With r²SCAN with HSE06 band edges, we obtain for Ta on Na's site in NaBa3TaO6 [R-3c] (remark: further charges may be stable) a zero-phonon energy for hole capture at a centre of charge +3 of 3.21 eV, a lattice reorganization energy λ (h⁺ capture, initial q = +3) of 0.94 eV, an average phonon energy for hole capture in charge state +3 of 64 meV, a lower bound on the Huang–Rhys factor S for hole capture in charge state +3 of 14.7 and a free-to-bound emission peak (radiative hole capture, initial q = +3) of 2.27 eV.
Calculations on ZrPt2Ag [P4/mmm] with DFT-r2SCAN yield an E_f of -0.8 eV atom⁻¹.
With r²SCAN with HSE06 band edges, we obtain for Zn on Ag's site in AgZnGaS3 [Cm] an ε(1+/0) − E_v of 1.90 eV and an E_c − ε(1+/0) of 0.03 eV.
With r²SCAN with HSE06's shift, we obtain for amorphous GeSe (atomic ratio Ge:Se = 45:55) (remark: a learned potential made the glass; this method failed a lab check: Tauc gap, between like materials) a calculated E_g (Tauc) of 1.14 eV.
With r²SCAN+rVV10 with HSE06 band edges, we obtain for a film of IrO2(110) on ZnRh2O4(100) (remark: this method failed a lab check: a barrier's change between two metals on one substrate) a Φ_Bn of 1.72 eV and a Φ_Bp of 1.21 eV.
With r²SCAN shifted to the HSE06 gap, we obtain for NaTl2TmF6 [C2/m] a static refractive index n(0) of 1.70, an electronic part of the relative permittivity (ε_el) of 2.90, a refractive index at 589 nm of 1.73, an optical anisotropy Δn in the long-wavelength limit of 0.002, a birefringence (λ = 589 nm) of 0.002 and an Abbe number V_d of 36.
Calculations on InGaZnO4(11-20) with a CaI2(0001) overlayer with r²SCAN+rVV10 yield a work of separation W_sep of 0.305 J m-2, a shortest interatomic distance across the interface of 3.17 Å and an interface dipole Δ of -0.584 eV.
With r²SCAN+rVV10 with HSE06 band edges, we obtain for the V_Zn defect in CaZn2Sb2 [P-3m1] (under the most favorable growth conditions for the defect) a formation energy at the VBM for charge state 0 of 0.61 eV, a formation energy at the VBM for charge state -1 of 0.62 eV and a formation energy at the VBM for charge state -2 of 0.66 eV.
Calculations on Cs2Ge2Se5 [C2/c] with r²SCAN+rVV10 yield an E_f of -0.8 eV atom⁻¹.
With DFT-r2SCAN, we obtain for YRu2IrC [P4/mmm] an E_f of -0.3 eV atom⁻¹.
With r²SCAN+rVV10, we obtain for InAlF6 [C2/m] an E_f of -3.3 eV atom⁻¹.
Calculations on Ba5LaS6 [C2/m] with r²SCAN+rVV10 yield an elastic constant C44 of 40.5 GPa, an elastic constant C55 of 40.4 GPa, an elastic constant C66 of 30.1 GPa, an elastic constant C15 of -14.1 GPa, an elastic constant C25 of 15.0 GPa and an elastic constant C35 of 0.3 GPa.
Calculations on Ag2CuNpO6 [C2/m] with r²SCAN+U yield an average QTAIM atomic volume of Ag of 17.1 Å³, an average QTAIM atomic volume of Cu of 10.8 Å³, an average QTAIM atomic volume of Np of 13.3 Å³ and an average QTAIM atomic volume of O of 12.3 Å³.
Calculations on hole transport in CuHgInTe3 [Cm] with r²SCAN + spin-orbit coupling (remark: The undoped crystal's own electrons and holes change the coefficient by 10 μV/K or more up to 10¹⁹ per cm³ at 300 K, up to 10¹⁹ at 600 K and up to 10²⁰ at 900 K, and the second set's often at heavier doping and lower temperature too. Those values, of which some even have their sign reversed, hang on the gap, and on giving electrons and holes the same relaxation time. r2SCAN usually makes a gap too narrow. HSE06 gives these bands a gap of 0.34 eV) yield a maximum power factor per unit relaxation time (PF/τ) at 300 K of 4.6 ×10¹⁰ W/(m K² s), a maximum power factor per unit relaxation time (PF/τ) at 600 K of 16 ×10¹⁰ W/(m K² s) and a maximum power factor per unit relaxation time (PF/τ) at 900 K of 31 ×10¹⁰ W/(m K² s).
Calculations on HfZrTaS6 [Cm] with rVV10 yield a wavenumber of the lowest-lying optical phonon at the Brillouin zone centre (negative if imaginary) of 58.19 1/cm.
Calculations on trirutile-type Al2TeO6 with G0W0@r²SCAN yield a calculated smallest vertical QP gap minus fundamental QP gap (G₀W₀ without e–h interaction) of 0.00 eV.
Calculations on Mg2C3 [Pnnm] (-2.4% biaxial strain in the (001) plane) with BEEF-vdW yield a strain energy per atom of 9.318 meV per atom and a mean in-plane normal stress in the tension-positive convention of -4.737 GPa.
Experiment gives InP (phase not stated) a surface ionisation energy of 5.69 eV (photothreshold). With r²SCAN+rVV10, we obtain for WZ InP(10-10) surface a surface ionization potential of 5.3 eV.
With r²SCAN+rVV10 with HSE06 band edges, we obtain for the Re_Mo defect in 2H-MoTe2 [P6_3/mmc] a PL FWHM (300 K, hole capture, initial charge 0) of 0.25 eV.
With DFT-r2SCAN, we obtain for Ta3Be2Si(001) surface [Fddd] a surface formation energy of 2.9 J m-2.
Calculations on Co5AlO8 [R-3m] with r²SCAN+U yield an effective hole mass parallel to the ab plane of 7.3 m₀ and a hole effective mass along the c axis of 7.6 m₀.
With DFT-r2SCAN, we obtain for Sr2AgGe2 [C2/m] an imaginary part of the dielectric constant due to interband transitions at 0.5 eV of 8.9, an imaginary part of the dielectric constant due to interband transitions at 0.75 eV of 6.9, an imaginary part of the dielectric constant due to interband transitions at 1 eV of 9.1, an imaginary part of the dielectric constant due to interband transitions at 1.25 eV of 13, an imaginary part of the dielectric constant due to interband transitions at 1.5 eV of 14 and an imaginary part of the dielectric constant due to interband transitions at 2 eV of 11.
With r²SCAN+U, we obtain for 6H-Ba3NiRu2O9 (at T = 300 K) a frequency at 50% cumulative lattice thermal conductivity for 100 nm grains of 66 1/cm and a frequency at 90% cumulative lattice thermal conductivity for 100 nm grains of 208 1/cm.
Calculations on the As 3d photoelectron line of B8 AlAs (reference: arsenic, in space group 166) with DFT-r2SCAN yield a binding energy relative to the Fermi level of 40.02 eV, a ΔBE of -1.68 eV, an initial-state core-level shift of -1.68 eV and a final-state contribution to the core-level shift of -0.01 eV.
Calculations on Al3PAs2 [P3m1] with PET-OMat-S+D3(BJ) (machine-learned potential) yield a wavenumber of the lowest-lying optical phonon at the Brillouin zone centre (negative if imaginary) of 61.30 1/cm.
With QSGW with the vertex, we obtain for Cs2SnTeSe2 [C2/m] a vertex-corrected QSGW band gap of 3.18 eV and a minimum vertical gap E_g,dir at the vertex-corrected QSGW level of 3.38 eV.
Calculations on TiVO3 [R-3] with DFT-r2SCAN yield a volumetric mass density of 4.74 g cm⁻³, an energy relative to the most stable decomposition products of -29 meV per atom and an energy of cohesion of 6.56 eV atom⁻¹.
Calculations on SrMg2Ga [P4/nmm] with DFT-r2SCAN yield a hyperbolic spectral bandwidth Δ(ħω) of 0.00 eV and a mean imaginary part of the interband dielectric function from 800 to 2500 nm of 36.
Calculations on LaMgCuAu [F-43m] with DFT-r2SCAN yield a calculated bandgap energy of 0.0 eV.
With DFT-r2SCAN, we obtain for Ba7EuIr2O12 [R32] a calculated smallest valence-to-conduction band separation at the same k-point of 0.20 eV.
Experiment gives GaF3 (R-3c) a formation enthalpy of -1175 kJ/mol. With r²SCANh, we obtain for GaF3 [R-3c] an E_f of -3.0 eV atom⁻¹.
With PBEsol+SOC, we obtain for Sc5Co4Sb [P4/mmm] (spins alternating (110) planes) (remark: doubtful) an electronic DOS in a window of about ±0.4 eV centered on the Fermi energy of 0.583 states/eV per atom, a maximum spin magnetic moment on a single atom of 0.005 μ_B and an energy relative to the ferromagnetically initialized state of -2.42 meV per Co atom.